DFT results

compound & case & functional & lowest ω$_{opt}$(Γ) (< 0 if imaginary) [cm^-1] \\
\hline
tetragonal AgGaS$_{2}$ & +1.2% uniaxial deformation along [110] & GGA-PBEsol & 34.30 \\